DFT results

When HfAgZn$_{2}$ (Fm$\bar{3}$m, cubic) is calculated with MACE-MPA-0 (machine-learned potential), the cell volume V is 268.6 Å³ and the number of formula units Z is 4.
We ran SevenNet-l3i5 (machine-learned potential) on Ta$_{5}$Nb$_{3}$Si$_{6}$ (Amm2, orthorhombic) and found that its cell volume V is 449.0 Å³ and its number of atoms in the cell is 28.
We ran PET-OMat-S (machine-learned potential) on Mg$_{4}$Te$_{3}$Se (P6$_{3}$mc, hexagonal) and found that its cell volume V is 519.7 Å³ and its number of formula units Z is 2.
When KLi4Br5 (I-4) is calculated with r²SCAN, the cell volume V (20 atoms) is 568.6 Å³.
When Ti$_{8}$Al$_{4}$CN$_{3}$ (P$\bar{3}$m1, trigonal) is calculated with r²SCAN, the cell volume V (16 atoms) is 212.2 Å³.
When Nb8Re (I4/mmm) is calculated with GFN1-xTB (tight binding), the cell volume V (Z = 2) is 332.1 Å³.
We ran HSE on Dy$_{12}$Ge$_{5}$S$_{28}$ (P1, triclinic) and found that its cell volume V (45 atoms) is 959.4 Å³.
When Ba$_{2}$ScAsO$_{6}$ (Fm$\bar{3}$m, cubic) is calculated with GGA-PBEsol, the cell volume V (40 atoms) is 505.6 Å³.
When Ti5Mo (P4/mmm) is calculated with HSE, the cell volume V is 101.5 Å³ and the number of formula units Z is 1.
We ran r²SCAN on PbTeO$_{3}$ (P2$_{1}$/c, monoclinic) and found that its cell volume V is 363.8 Å³ and its number of atoms in the cell is 20.
When UAg$_{2}$ (Cmcm, orthorhombic) is calculated with HSE, the cell volume V is 284.3 Å³ and the number of atoms in the cell is 12.
We ran r²SCAN+rVV10 on CuSbS$_{3}$ (R$\bar{3}$, rhombohedral) and found that its cell volume V (hexagonal axes) is 620.7 Å³ and its number of atoms in the cell is 30.